Simulation summary

r²SCAN shifted to the HSE06 gap gives alpha-Li2ZnGeS4 a direct-transition absorption onset at α = 1 × 10⁴ cm⁻¹ of 4.08 eV, a computed absorption onset relative to the band gap of 0.18 eV, a direct-transition absorption onset at α = 10 × 10⁴ cm⁻¹ of 4.34 eV, an absorption coefficient at 589 nm from direct transitions of 0.00 per μm and an ideal solar cell efficiency η (thickness L = 0.5 μm, direct absorption) of 0.0 %.

r²SCAN+rVV10 shifted to the HSE06 gap predicts that orthorhombic Pb3O(BO3)F [Pbcm] has a direct-transition absorption onset at α = 1 × 10⁴ cm⁻¹ of 3.62 eV, a computed absorption onset relative to the band gap of 0.47 eV, a direct-transition absorption onset at α = 10 × 10⁴ cm⁻¹ of 4.34 eV, an absorption coefficient at 589 nm from direct transitions of 0.00 per μm and an ideal solar cell efficiency η (thickness L = 0.5 μm, direct absorption) of 0.9 %.

r²SCAN+rVV10 shifted to the HSE06 gap gives monoclinic K2Ag2SrCl6 (potassium silver strontium chloride) [C2/m] a direct-transition absorption onset at α = 1 × 10⁴ cm⁻¹ of 4.73 eV, a computed absorption onset relative to the band gap of 0.31 eV, a direct-transition absorption onset at α = 10 × 10⁴ cm⁻¹ of 5.60 eV, an absorption coefficient at 589 nm from direct transitions of 0.00 per μm and an ideal solar cell efficiency η (thickness L = 0.5 μm, direct absorption) of 0.0 %.

r²SCAN shifted to the HSE06 gap gives Eu2B5O9Br [Pnn2] a direct-transition absorption onset at α = 1 × 10⁴ cm⁻¹ of 3.80 eV, a computed absorption onset relative to the band gap of 0.44 eV, a direct-transition absorption onset at α = 10 × 10⁴ cm⁻¹ of 4.00 eV, an absorption coefficient at 589 nm from direct transitions of 0.00 per μm and an ideal solar cell efficiency η (thickness L = 0.5 μm, direct absorption) of 0.5 %.

r²SCAN shifted to the HSE06 gap + SOC gives monoclinic Rb4U3O8(AsO4)2 [P2_1/m] a direct-transition absorption onset at α = 1 × 10⁴ cm⁻¹ of 3.67 eV, a computed absorption onset relative to the band gap of 0.05 eV, a direct-transition absorption onset at α = 10 × 10⁴ cm⁻¹ of 4.10 eV, an absorption coefficient at 589 nm from direct transitions of 0.00 per μm and an ideal solar cell efficiency η (thickness L = 0.5 μm, direct absorption) of 0.7 %.

r²SCAN shifted to the HSE06 gap predicts that CaZrTi2O7 [P-1] has a direct-transition absorption onset at α = 1 × 10⁴ cm⁻¹ of 4.70 eV, a computed absorption onset relative to the band gap of 0.06 eV, a direct-transition absorption onset at α = 10 × 10⁴ cm⁻¹ of 4.97 eV, an absorption coefficient at 589 nm from direct transitions of 0.00 per μm and an ideal solar cell efficiency η (thickness L = 0.5 μm, direct absorption) of 0.0 %.

r²SCAN shifted to the HSE06 gap gives tetragonal Li2SrCeF8 (lithium strontium cerium fluoride) [I-4] a direct-transition absorption onset at α = 1 × 10⁴ cm⁻¹ of 4.81 eV, a computed absorption onset relative to the band gap of 0.01 eV, a direct-transition absorption onset at α = 10 × 10⁴ cm⁻¹ of 4.86 eV, an absorption coefficient at 589 nm from direct transitions of 0.00 per μm and an ideal solar cell efficiency η (thickness L = 0.5 μm, direct absorption) of 0.0 %.

r²SCAN+rVV10 shifted to the HSE06 gap gives triclinic C4H8O2 [P-1] a direct-transition absorption onset at α = 1 × 10⁴ cm⁻¹ of 7.22 eV, a computed absorption onset relative to the band gap of 0.20 eV, a direct-transition absorption onset at α = 10 × 10⁴ cm⁻¹ of 8.00 eV, an absorption coefficient at 589 nm from direct transitions of 0.00 per μm and an ideal solar cell efficiency η (thickness L = 0.5 μm, direct absorption) of 0.0 %.

r²SCAN+rVV10 shifted to the HSE06 gap gives monoclinic PuBr3·6H2O [P2/c] a direct-transition absorption onset at α = 1 × 10⁴ cm⁻¹ of 4.23 eV, a computed absorption onset relative to the band gap of 0.67 eV, a direct-transition absorption onset at α = 10 × 10⁴ cm⁻¹ of 6.42 eV, an absorption coefficient at 589 nm from direct transitions of 0.00 per μm and an ideal solar cell efficiency η (thickness L = 0.5 μm, direct absorption) of 0.2 %.

r²SCAN shifted to the HSE06 gap + SOC gives orthorhombic BiMg2VO6 (bismuth magnesium vanadium oxide) [Pnma] a direct-transition absorption onset at α = 1 × 10⁴ cm⁻¹ of 4.52 eV, a computed absorption onset relative to the band gap of 0.11 eV, a direct-transition absorption onset at α = 10 × 10⁴ cm⁻¹ of 4.81 eV, an absorption coefficient at 589 nm from direct transitions of 0.00 per μm and an ideal solar cell efficiency η (thickness L = 0.5 μm, direct absorption) of 0.0 %.

r²SCAN shifted to the HSE06 gap predicts that monoclinic K3Pr2SmO6 (potassium praseodymium samarium oxide) [C2/m] (remark: 4f levels left out) has a direct-transition absorption onset at α = 1 × 10⁴ cm⁻¹ of 5.21 eV, a computed absorption onset relative to the band gap of 0.08 eV, a direct-transition absorption onset at α = 10 × 10⁴ cm⁻¹ of 5.44 eV, an absorption coefficient at 589 nm from direct transitions of 0.00 per μm and an ideal solar cell efficiency η (thickness L = 0.5 μm, direct absorption) of 0.0 %.

r²SCAN shifted to the HSE06 gap predicts that trigonal SrNpZrO6 (strontium neptunium zirconium oxide) [P-31c] has a direct-transition absorption onset at α = 1 × 10⁴ cm⁻¹ of 4.06 eV, a computed absorption onset relative to the band gap of 0.18 eV, a direct-transition absorption onset at α = 10 × 10⁴ cm⁻¹ of 5.06 eV, an absorption coefficient at 589 nm from direct transitions of 0.00 per μm and an ideal solar cell efficiency η (thickness L = 0.5 μm, direct absorption) of 0.0 %.

r²SCAN shifted to the HSE06 gap predicts that monoclinic TlNbO4 (thallium niobium oxide) [P2/c] has a direct-transition absorption onset at α = 1 × 10⁴ cm⁻¹ of 3.68 eV, a computed absorption onset relative to the band gap of 0.12 eV, a direct-transition absorption onset at α = 10 × 10⁴ cm⁻¹ of 4.10 eV, an absorption coefficient at 589 nm from direct transitions of 0.00 per μm and an ideal solar cell efficiency η (thickness L = 0.5 μm, direct absorption) of 0.6 %.

r²SCAN shifted to the HSE06 gap gives monoclinic scandium vanadate [P2/c] a direct-transition absorption onset at α = 1 × 10⁴ cm⁻¹ of 3.55 eV, a computed absorption onset relative to the band gap of 0.17 eV, a direct-transition absorption onset at α = 10 × 10⁴ cm⁻¹ of 4.01 eV, an absorption coefficient at 589 nm from direct transitions of 0.00 per μm and an ideal solar cell efficiency η (thickness L = 0.5 μm, direct absorption) of 1.0 %.

r²SCAN shifted to the HSE06 gap gives monoclinic Cs4As2O7 [C2] a direct-transition absorption onset at α = 1 × 10⁴ cm⁻¹ of 6.20 eV, a computed absorption onset relative to the band gap of 0.70 eV, a direct-transition absorption onset at α = 10 × 10⁴ cm⁻¹ of 6.57 eV, an absorption coefficient at 589 nm from direct transitions of 0.00 per μm and an ideal solar cell efficiency η (thickness L = 0.5 μm, direct absorption) of 0.0 %.

r²SCAN shifted to the HSE06 gap predicts that hexagonal CsHg(NO3)Cl2 [P6_3/mmc] has a direct-transition absorption onset at α = 1 × 10⁴ cm⁻¹ of 5.48 eV, a computed absorption onset relative to the band gap of 0.64 eV, a direct-transition absorption onset at α = 10 × 10⁴ cm⁻¹ of 6.36 eV, an absorption coefficient at 589 nm from direct transitions of 0.00 per μm and an ideal solar cell efficiency η (thickness L = 0.5 μm, direct absorption) of 0.0 %.

r²SCAN shifted to the HSE06 gap gives hexagonal strontium chlorophosphate [P6_3/m] a direct-transition absorption onset at α = 1 × 10⁴ cm⁻¹ of 7.76 eV, a computed absorption onset relative to the band gap of 0.84 eV, a direct-transition absorption onset at α = 10 × 10⁴ cm⁻¹ of 8.14 eV, an absorption coefficient at 589 nm from direct transitions of 0.00 per μm and an ideal solar cell efficiency η (thickness L = 0.5 μm, direct absorption) of 0.0 %.

r²SCAN shifted to the HSE06 gap gives orthorhombic yttrium oxycarbonate [Ama2] a direct-transition absorption onset at α = 1 × 10⁴ cm⁻¹ of 6.51 eV, a computed absorption onset relative to the band gap of 0.35 eV, a direct-transition absorption onset at α = 10 × 10⁴ cm⁻¹ of 7.22 eV, an absorption coefficient at 589 nm from direct transitions of 0.00 per μm and an ideal solar cell efficiency η (thickness L = 0.5 μm, direct absorption) of 0.0 %.

r²SCAN+rVV10 shifted to the HSE06 gap gives RbInGa2Br8 [P-3] a direct-transition absorption onset at α = 1 × 10⁴ cm⁻¹ of 3.63 eV, a computed absorption onset relative to the band gap of 0.03 eV, a direct-transition absorption onset at α = 10 × 10⁴ cm⁻¹ of 4.00 eV, an absorption coefficient at 589 nm from direct transitions of 0.00 per μm and an ideal solar cell efficiency η (thickness L = 0.5 μm, direct absorption) of 0.7 %.

r²SCAN+rVV10 shifted to the HSE06 gap gives La2H2ICl3 [P3m1] a direct-transition absorption onset at α = 1 × 10⁴ cm⁻¹ of 4.53 eV, a computed absorption onset relative to the band gap of 0.01 eV, a direct-transition absorption onset at α = 10 × 10⁴ cm⁻¹ of 4.85 eV, an absorption coefficient at 589 nm from direct transitions of 0.00 per μm and an ideal solar cell efficiency η (thickness L = 0.5 μm, direct absorption) of 0.0 %.

r²SCAN shifted to the HSE06 gap predicts that monoclinic K4In2Si8O21 [P2_1/c] has a direct-transition absorption onset at α = 1 × 10⁴ cm⁻¹ of 6.30 eV, a computed absorption onset relative to the band gap of 0.56 eV, a direct-transition absorption onset at α = 10 × 10⁴ cm⁻¹ of 7.08 eV, an absorption coefficient at 589 nm from direct transitions of 0.00 per μm and an ideal solar cell efficiency η (thickness L = 0.5 μm, direct absorption) of 0.0 %.

r²SCAN shifted to the HSE06 gap gives K2Ge(IO3)6 [R-3] a direct-transition absorption onset at α = 1 × 10⁴ cm⁻¹ of 4.70 eV, a computed absorption onset relative to the band gap of 0.17 eV, a direct-transition absorption onset at α = 10 × 10⁴ cm⁻¹ of 4.84 eV, an absorption coefficient at 589 nm from direct transitions of 0.00 per μm and an ideal solar cell efficiency η (thickness L = 0.5 μm, direct absorption) of 0.0 %.

r²SCAN shifted to the HSE06 gap gives AcP2O6Cl [C2/c] a direct-transition absorption onset at α = 1 × 10⁴ cm⁻¹ of 6.31 eV, a computed absorption onset relative to the band gap of 0.33 eV, a direct-transition absorption onset at α = 10 × 10⁴ cm⁻¹ of 7.35 eV, an absorption coefficient at 589 nm from direct transitions of 0.00 per μm and an ideal solar cell efficiency η (thickness L = 0.5 μm, direct absorption) of 0.0 %.

r²SCAN shifted to the HSE06 gap predicts that monoclinic Bi3ScO6 (bismuth scandium oxide) [P2_1/c] has a direct-transition absorption onset at α = 1 × 10⁴ cm⁻¹ of 3.63 eV, a computed absorption onset relative to the band gap of 0.30 eV, a direct-transition absorption onset at α = 10 × 10⁴ cm⁻¹ of 4.02 eV, an absorption coefficient at 589 nm from direct transitions of 0.00 per μm and an ideal solar cell efficiency η (thickness L = 0.5 μm, direct absorption) of 0.8 %.

r²SCAN shifted to the HSE06 gap predicts that margarosanite (Ca2PbSi3O9) has a direct-transition absorption onset at α = 1 × 10⁴ cm⁻¹ of 5.80 eV, a computed absorption onset relative to the band gap of 0.02 eV, a direct-transition absorption onset at α = 10 × 10⁴ cm⁻¹ of 6.12 eV, an absorption coefficient at 589 nm from direct transitions of 0.00 per μm and an ideal solar cell efficiency η (thickness L = 0.5 μm, direct absorption) of 0.0 %.

r²SCAN+rVV10 shifted to the HSE06 gap predicts that C10H22Br2N2 [C2/c] has a direct-transition absorption onset at α = 1 × 10⁴ cm⁻¹ of 6.32 eV, a computed absorption onset relative to the band gap of 0.10 eV, a direct-transition absorption onset at α = 10 × 10⁴ cm⁻¹ of 6.65 eV, an absorption coefficient at 589 nm from direct transitions of 0.00 per μm and an ideal solar cell efficiency η (thickness L = 0.5 μm, direct absorption) of 0.0 %.

r²SCAN shifted to the HSE06 gap gives CsCuScF6 [Imma] a direct-transition absorption onset at α = 1 × 10⁴ cm⁻¹ of 4.68 eV, a computed absorption onset relative to the band gap of 0.09 eV, a direct-transition absorption onset at α = 10 × 10⁴ cm⁻¹ of 6.23 eV, an absorption coefficient at 589 nm from direct transitions of 0.00 per μm and an ideal solar cell efficiency η (thickness L = 0.5 μm, direct absorption) of 0.0 %.

r²SCAN shifted to the HSE06 gap gives rhombohedral Cs2AcIO6 [R-3m] a direct-transition absorption onset at α = 1 × 10⁴ cm⁻¹ of 4.73 eV, a computed absorption onset relative to the band gap of 0.68 eV, a direct-transition absorption onset at α = 10 × 10⁴ cm⁻¹ of 5.10 eV, an absorption coefficient at 589 nm from direct transitions of 0.00 per μm and an ideal solar cell efficiency η (thickness L = 0.5 μm, direct absorption) of 0.0 %.

r²SCAN shifted to the HSE06 gap predicts that monoclinic Cs3CuF6 (cesium copper fluoride) [C2/m] has a direct-transition absorption onset at α = 1 × 10⁴ cm⁻¹ of 4.23 eV, a computed absorption onset relative to the band gap of 0.01 eV, a direct-transition absorption onset at α = 10 × 10⁴ cm⁻¹ of 4.23 eV, an absorption coefficient at 589 nm from direct transitions of 0.00 per μm and an ideal solar cell efficiency η (thickness L = 0.5 μm, direct absorption) of 0.0 %.

r²SCAN+rVV10 shifted to the HSE06 gap predicts that Na2NpBr6 [P42/mnm] has a direct-transition absorption onset at α = 1 × 10⁴ cm⁻¹ of 3.06 eV, a computed absorption onset relative to the band gap of 0.29 eV, a direct-transition absorption onset at α = 10 × 10⁴ cm⁻¹ of 4.03 eV, an absorption coefficient at 589 nm from direct transitions of 0.00 per μm and an ideal solar cell efficiency η (thickness L = 0.5 μm, direct absorption) of 3.3 %.

r²SCAN shifted to the HSE06 gap gives HoErO2S [P3m1] (remark: 4f levels left out) a direct-transition absorption onset at α = 1 × 10⁴ cm⁻¹ of 4.80 eV, a computed absorption onset relative to the band gap of 0.66 eV, a direct-transition absorption onset at α = 10 × 10⁴ cm⁻¹ of 5.59 eV, an absorption coefficient at 589 nm from direct transitions of 0.00 per μm and an ideal solar cell efficiency η (thickness L = 0.5 μm, direct absorption) of 0.0 %.

r²SCAN+rVV10 shifted to the HSE06 gap gives triclinic C7H12Cl3NO4S [P-1] a direct-transition absorption onset at α = 1 × 10⁴ cm⁻¹ of 4.00 eV, a computed absorption onset relative to the band gap of 0.06 eV, a direct-transition absorption onset at α = 10 × 10⁴ cm⁻¹ of 4.68 eV, an absorption coefficient at 589 nm from direct transitions of 0.00 per μm and an ideal solar cell efficiency η (thickness L = 0.5 μm, direct absorption) of 0.0 %.